{"compound": "Ta6Nb5V3B8C8", "space_group": "Cm", "method": "r²SCAN", "cell volume V [Å³]": 622.8, "number of formula units Z": 2, "volume per atom [Å³]": 10.38}
{"compound": "TiPd7", "space_group": "I4/mmm", "method": "HSE", "cell volume V (16 atoms) [Å³]": 237.5}
{"compound": "pyrite-type SiO2", "space_group": "Pa-3", "method": "non-SCC DFTB (tight binding)", "cell volume V (Z = 4) [Å³]": 83.85, "volume per atom [Å³]": 6.987}
{"compound": "rock-salt CsBr", "space_group": "Fm-3m", "method": "PET-OMAD-S (machine-learned potential)", "cell volume V [Å³]": 371.4, "number of atoms in the cell": 8, "volume per atom [Å³]": 46.42}
{"compound": "Ag2Te2S", "space_group": "C2/m", "method": "PET-OMat-S (machine-learned potential)", "cell volume V (20 atoms) [Å³]": 558.6}
{"compound": "W2NbSi6", "space_group": "C2/m", "method": "GGA-PBEsol", "cell volume V [Å³]": 249.0, "number of atoms in the cell": 18}
{"compound": "In3SbS2", "space_group": "Cmc2_1", "method": "r²SCAN+rVV10", "cell volume V (24 atoms) [Å³]": 786.0, "volume per atom [Å³]": 32.75}
{"compound": "V5Ga", "space_group": "Cmmm", "method": "GGA-PBEsol", "cell volume V (12 atoms) [Å³]": 157.3, "volume per atom [Å³]": 13.11}
{"compound": "zinc-blende SiGe", "space_group": "F-43m", "method": "GFN1-xTB (tight binding)", "cell volume V [Å³]": 185.1, "number of formula units Z": 4}
{"compound": "Ba2In2Se5", "space_group": "Pbca", "method": "r²SCAN+D4", "cell volume V (Z = 8) [Å³]": 2239}
{"compound": "Cd2TeS", "space_group": "P3m1", "method": "r²SCAN+rVV10", "cell volume V [Å³]": 118.4, "number of formula units Z": 1}
{"compound": "Pb3O2", "space_group": "Pbcm", "method": "r²SCAN+rVV10", "cell volume V [Å³]": 1723, "number of atoms in the cell": 80, "volume per atom [Å³]": 21.54}
{"compound": "In2AlP2Sb", "space_group": "Imm2", "method": "PET-MAD-S 1.6+D3(BJ) (machine-learned potential)", "cell volume V [Å³]": 316.0, "number of atoms in the cell": 12, "volume per atom [Å³]": 26.33}
{"compound": "D88 Ti5Si3", "method": "revPBE", "cell volume V (Z = 2) [Å³]": 251.8}
{"compound": "FeCuB2", "space_group": "Imm2", "method": "LDA", "cell volume V [Å³]": 69.61, "number of atoms in the cell": 8}
{"compound": "Sr2PbTiO6", "space_group": "P4/mmm", "method": "GGA-PBEsol", "cell volume V (Z = 1) [Å³]": 134.5}